- MnN (#59): DFT-HSE06 calculated band gap 0.00 eV